First-principles data

Task: estimate the r2SCAN+rVV10 result for rhombohedral ScZrSb<sub>2</sub> (scandium zirconium antimonide) in R-3m, No. 166.
Answer: DOS at E<sub>F</sub> with SOC 0.55 per eV per atom